DFT results

We ran DFT-LDA on Mo₇Cu (No. 123) and found that its density of states within about 0.2 eV of the Fermi energy is 0.884 states/eV per atom.
We ran r2SCAN meta-GGA on Mg3PtAg2 (P-3m1) and found that its maximum ρλ over the transport axes is 11.0 ×10⁻¹⁶ Ω m².
We ran r2SCAN meta-GGA on Hg₃Na₄CsF₁₂ (No. 204) and found that its electric field gradient Vzz at Cs is 0.00 ×10²¹ V/m², its electric field gradient Vzz at Na is 0.66 ×10²¹ V/m², its EFG asymmetry parameter η at the Na site is 0.00, its absolute value of the nuclear quadrupole coupling constant of sodium is 1.66 MHz, its highest nuclear quadrupole resonance frequency of sodium is 0.828 MHz and its electric field gradient Vzz at F is 11.7 ×10²¹ V/m².
When InZr2(PO4)3 (R-3c) is calculated with r2SCAN meta-GGA, the E_hull is 0.0 meV/atom, the cohesive energy is 6.03 eV atom⁻¹ and the crystallographic density Dx is 3.60 g/cm3.
When Fe₆HfGe₄Si₂ (No. 191) is calculated with HSE06 hybrid DFT, the calculated band gap is 0.0 eV.
When Ga6N5As (P31m) is calculated with DFT (PBEsol) (remark: doubtful), the orientationally averaged electronic relative permittivity εr,∞ is 7.575, the directionally averaged lattice thermal conductivity κL at room temperature is 48.32 W/m-K, the in-plane (⊥ c) lattice thermal conductivity at room temperature is 46.47 W/m-K, the κph ∥ c at room temperature is 52.02 W/m-K, the isotopically pure lattice thermal conductivity κ_pure at room temperature, averaged over x, y and z is 50.87 W/m-K and the static refractive index n(0) averaged over directions is 2.752.
We ran a dielectric-dependent hybrid + SOC on the interface of SrSnₓTi₁₋ₓO₃ (x = 0.5) with KTaO₃ on SrTiO₃(001) and found that its valence-band offset (first layer minus the second layer) is -0.121 eV, its calculated band gap of the first layer is 5.31 eV and its calculated band gap of the second layer is 3.85 eV.
When MgCaGe₂S₆ (No. 15) is calculated with r2SCAN meta-GGA, the electric field gradient Vzz at Ca is 1.73 ×10²¹ V/m², the EFG asymmetry parameter η at the Ca site is 0.26, the absolute value of the nuclear quadrupole coupling constant of calcium is 1.71 MHz, the highest nuclear quadrupole resonance frequency of calcium is 0.364 MHz, the electric field gradient Vzz at Mg is -2.39 ×10²¹ V/m² and the EFG asymmetry parameter η at the Mg site is 0.05.